RbAuC2 [#131]
functional: LDA
remark: doubtful: it relaxed to a cell whose proportions differ from the given one's by over 8%
volume of the unit cell: 191.6 Å³
number of atoms in the cell: 8

SrCuPF [P4/nmm]
functional: PBEsol
volume of the unit cell: 133.2 Å³
number of formula units Z: 2
volume per atom: 16.65 Å³

YIrSi3 [#107]
functional: PBEsol
volume of the unit cell (10 atoms): 168.4 Å³

Ba3Si4Te [#140]
functional: r2SCAN
cell volume V (Z = 4): 1061 Å³
volume per atom: 33.16 Å³

Ni2CuSn [I4/mmm]
functional: r2SCAN
volume of the conventional unit cell: 103.4 Å³
number of atoms in the cell: 8
volume per atom: 12.93 Å³

Ba10LaMg [#139]
functional: PBEsol
unit-cell volume (24 atoms): 1246 Å³

alpha-NaHg
functional: r2SCAN
unit cell volume: 398.4 Å³
number of formula units Z: 8

Rb2NaTa3Se9 [P-3m1]
functional: r2SCAN
conventional cell volume (15 atoms): 395.3 Å³

hexagonal La2O3 [#164]
functional: MACE-MPA-0 (machine-learned potential)
volume of the conventional unit cell: 82.57 Å³
number of atoms in the cell: 5

Li6O2Te [#59]
functional: HSE06
cell volume: 270.2 Å³
number of atoms in the cell: 18

SmMn(SeO3)2Cl [#2]
functional: r2SCAN+U
cell volume: 349.1 Å³
number of atoms in the cell: 22
volume per atom: 15.87 Å³

TlAgTe2 [#119]
functional: r2SCAN0
cell volume V (Z = 2): 235.1 Å³

LiRu2ZnP2 [#99]
functional: r2SCAN
conventional cell volume (6 atoms): 87.84 Å³

CaZn2P2 [#164]
functional: rev-vdW-DF2
cell volume (5 atoms): 96.19 Å³
volume per atom: 19.24 Å³

CeHf7O16 [#2]
functional: HSE06
volume of the unit cell (48 atoms): 571.7 Å³

HfSbO4 [#12]
functional: vdW-DF2
volume of the conventional unit cell (Z = 2): 184.6 Å³

CoB [P-6m2]
functional: r2SCAN
unit cell volume: 16.44 Å³
number of atoms in the cell: 2

Na3AlP2 [#15]
functional: r2SCAN
unit-cell volume: 531.7 Å³
number of formula units Z: 4

Sn4C2TeSe [#187]
functional: r2SCAN
cell volume V: 162.3 Å³
number of formula units Z: 1
volume per atom: 20.29 Å³

AgInSn [R3m]
functional: PBEsol
unit-cell volume (hexagonal axes): 204.6 Å³
number of formula units Z: 3

CaPdAlSi2 [I-4m2]
functional: r2SCAN
volume of the unit cell (Z = 2): 175.3 Å³

W2P3 [#12]
functional: r2SCAN
cell volume: 311.1 Å³
number of formula units Z: 4
volume per atom: 15.56 Å³

Ag2CdGeS2Se2 [Fmm2]
functional: r2SCAN
unit-cell volume (32 atoms): 789.1 Å³

Cd2Hg2ZnS5 [#119]
functional: PBEsol
conventional cell volume: 474.9 Å³
number of atoms in the cell: 20